DFT results

[r2SCAN+rVV10] SrAgBi2 [No. 139]: N(E_F) including spin-orbit coupling = 0.39 per eV per atom